Computed values

La2Zr2O7(110) [Fd-3m]/BaSiN2(010) [Cmce]; r2SCAN+rVV10; W_sep: 0.72 J m⁻²; closest atomic contact across the interface: 2.38 Å; interfacial dipole: 1.40 eV
γ-lithium nitridoborate; DFT-r2SCAN; B-site Vzz: -3.53 ×10²¹ V/m²; B quadrupolar asymmetry parameter ηQ: 0.01; absolute value of eQV_zz/h at the boron nucleus: 3.46 MHz; highest-frequency B NQR line: 1.73 MHz; N-site Vzz: 1.07 ×10²¹ V/m²; N quadrupolar asymmetry parameter ηQ: 0.04
C8H18N10S2 (P-1); r2SCAN+rVV10; electron m* at 4° relative to the a axis: 2.0 m_0; effective mass of electrons (6° from the normal to the a–c plane): 18 m_0; effective electron mass at 9° to the c direction: 39 m_0
BeCdS2 (I-42d); DFT-r2SCAN; F_vib including zero-point energy at 50 K: 51 meV per atom; F_vib including zero-point energy at 100 K: 48 meV per atom; F_vib including zero-point energy at 200 K: 35 meV per atom; F_vib including zero-point energy at 298 K: 13 meV per atom; F_vib including zero-point energy at 600 K: -94 meV per atom; F_vib including zero-point energy at 1000 K: -292 meV per atom
GaLa6Zn5 (Cmmm); DFT-r2SCAN; incompressibility: 50 GPa
amorphous In48Sn25Ga18Al9 oxide; r2SCAN+rVV10 (remark: a learned potential made the glass); harmonic specific heat at 100 K: 0.169 J/g·K; harmonic specific heat at 150 K: 0.250 J/g·K; harmonic specific heat at 200 K: 0.313 J/g·K; harmonic specific heat at 250 K: 0.361 J/g·K; harmonic specific heat at 300 K: 0.396 J/g·K; harmonic specific heat at 400 K: 0.440 J/g·K
HfRu2Zn (P4/mmm); DFT-r2SCAN; Hf-site Vzz: -0.54 ×10²¹ V/m²; Hf quadrupolar asymmetry parameter ηQ: 0.00; absolute value of eQV_zz/h at the hafnium nucleus: 44.0 MHz; highest-frequency Hf NQR line: 9.43 MHz; Ru-site Vzz: -0.26 ×10²¹ V/m²; Ru quadrupolar asymmetry parameter ηQ: 0.00
AgGa4Y5 (P4/mmm); DFT-r2SCAN (remark: metallic, and in good metals electrons carry most of the heat); ratio of bulk to shear moduli (K/G): 1.97; speed of sound (longitudinal): 4.42 km s⁻¹; transverse elastic wave velocity vt: 2.43 km s⁻¹; average sound velocity: 2.71 km s⁻¹; TD: 284 K; minimum lattice thermal conductivity: 0.64 W m-1 K-1
As2Ga5P2Sb (I-4m2); PET-OMat-S (machine-learned potential); atomic volume: 23.8 Å³/atom
AgAlSiSe4 (I-4), Se on Al's site; r2SCAN+rVV10 with HSE06 band edges (remark: further charges may be stable); E_ZPL (electron capture, initial charge 0): 1.67 eV; E_rel (e⁻ capture at q = 0): 0.37 eV; mean phonon energy Eph for capture of an electron by the 0 charge state: 31 meV; lower-bound estimate of the Huang–Rhys parameter S for electron trapping in charge state 0: 11.9; classical electron capture barrier ΔEb (initial charge 0): 1.16 eV; photoluminescence peak energy for radiative recombination of a conduction-band electron with the defect in charge state 0: 1.30 eV
Cd3HgSeS3 (Amm2); DFT-PBEsol; atomic volume: 25.8 Å³/atom
beta-aluminium titanate, substitutional chlorine impurity at the oxygen site (Cl_O), 8f (0, 0.04, 0.62); r2SCAN with HSE06 band edges; trap level Et − Ev (+/0): 3.86 eV; trap depth Ec − Et (+/0): 0.89 eV
L12 scandium trialuminide; DFT-PBEsol; net spin moment: 0.00 μ_B/atom
Ge2NiY (Cmcm); DFT-r2SCAN; majority-minus-minority spin polarisation of the current: 0.00 %; ωp,min over all directions: 3.52 eV; maximum plasma frequency over all directions: 4.99 eV; ρλ product: 15.5 10⁻¹⁶ Ω m²; ρλ figure of merit along the optimum axis: 13.0 10⁻¹⁶ Ω m²; ρλ along the worst axis: 23.4 10⁻¹⁶ Ω m²
AuRhZnZr (I-4m2); DFT-r2SCAN; Zr 4d electron count per atom (filled states): 3.2; occupied Zr 4d band center relative to the Fermi level: -3.25 eV; Rh 4d electron count per atom (filled states): 8.5; occupied Rh 4d band center relative to the Fermi level: -2.97 eV; Au 5d electron count per atom (filled states): 9.5; occupied Au 5d band center relative to the Fermi level: -6.06 eV
Al3EuGdO7 (P2_1); DFT-HSE06; calculated band gap: 2.00 eV
MgF2 (Pbcn); DFT-r2SCAN; first-order pressure coefficient of the electronic gap: 69.4 meV/GPa; calculated volumetric deformation potential of the energy gap: -7.01 eV; calculated V(∂Eg^dir/∂V): -7.01 eV; inverse volume compressibility: 101 GPa [experiment: bulk modulus 69 GPa (α-PbO2 type)]
copper aluminium diselenide (R3m); DFT-r2SCAN; formation energy per atom: -0.66 eV per atom
CdHfNi4 (F-43m); DFT (LDA); atomic volume: 12.6 Å³/atom
AgNa4O8Tl3 (C2/m); DFT-r2SCAN; energy above the convex hull: 28 meV per atom; cohesive energy (E_coh): 3.34 eV per atom; density: 7.32 g/cm^3; heat of formation with spin-orbit effects included: -1.069 eV per atom
Mn2S4Sn (P2/m); DFT-r2SCAN; atomic volume: 20.4 Å³/atom
AgNiO8S2 (P-1); r2SCAN+U; incompressibility: 30 GPa
ordered SnSe0.5S1.5 (P-1); r2SCAN+rVV10; energy above the convex hull: 8 meV per atom; cohesive energy (E_coh): 3.64 eV per atom; density: 4.71 g/cm^3; heat of formation with spin-orbit effects included: -0.489 eV per atom
Ag3Au8Cu2 (P2/m); DFT-r2SCAN; Fermi-level DOS including spin-orbit effects: 0.27 per eV per atom